Simulation summary

Q: What does MS-B86bl give for trigonal LaAuAs in P3m1, #156?
A: The unit cell volume (Z = 1) is 70.90 Å³.

Task: estimate the PBE result for Er3Cr2GeSi2 in Cmcm.
Answer: unit cell volume (Z = 4) 617.9 Å³

Task: estimate the PBEsol result for rhombohedral CaY₂SnO₆ in R3, #146.
Answer: cell volume (hexagonal axes, Z = 3) 412.0 Å³

Task: estimate the LDA result for Sc3Sb2Te in Immm.
Answer: unit cell volume 285.2 Å³, number of atoms in the cell 12 and volume per atom 23.76 Å³

Task: estimate the PBE result for rhombohedral KSbS₂ in R3̄m, #166.
Answer: unit-cell volume (hexagonal axes) 319.4 Å³, number of atoms in the cell 12 and volume per atom 26.61 Å³

Task: estimate the PBEsol result for hexagonal Nb₄SiC₂P in P6̄m2, #187.
Answer: unit-cell volume 107.8 Å³ and number of formula units Z 1

Q: What does LDA give for Mg2SSe in P3m1?
A: The unit-cell volume is 93.97 Å³, the number of atoms in the cell is 4 and the volume per atom is 23.49 Å³.

Q: What does r2SCAN+rVV10 give for orthorhombic SrSc₂Te₄ in Cmcm, #63?
A: The volume of the unit cell is 859.6 Å³ and the number of atoms in the cell is 28.

Q: What does r2SCAN give for orthorhombic CuCoF₆ in Pnn2, #34?
A: The volume of the conventional unit cell is 170.1 Å³, the number of formula units Z is 2 and the volume per atom is 10.63 Å³.

Task: estimate the PBE+D3 result for tetragonal SnSiC₂ in P4̄m2, #115 (remark: doubtful).
Answer: volume of the conventional unit cell 51.99 Å³ and number of formula units Z 1

Q: What does PET-OMat-S (machine-learned potential) give for Si5C3 in P-43m?
A: The unit cell volume is 101.6 Å³, the number of atoms in the cell is 8 and the volume per atom is 12.70 Å³.

Task: estimate the r2SCAN result for Bi2CoMnO6 in P21/c.
Answer: volume of the unit cell (20 atoms) 233.0 Å³

Q: What does r2SCAN+rVV10 give for NiAs-type titanium monosulfide?
A: The unit cell volume (4 atoms) is 58.78 Å³.

Task: estimate the r2SCAN+rVV10 result for trigonal Cs₂ZnInBi₂ in P3m1, #156.
Answer: unit cell volume (Z = 1) 243.4 Å³

Q: What does PBEsol give for tetragonal HfZr₄N₄ in I4/m, #87?
A: The cell volume V is 234.7 Å³ and the number of formula units Z is 2.

Task: estimate the WC result for SnWS4 in Pmma (remark: doubtful: the cells may differ in a second way, such as a distortion that only some of them made, so their differences needn't come from the stated change).
Answer: unit-cell volume (Z = 2) 244.7 Å³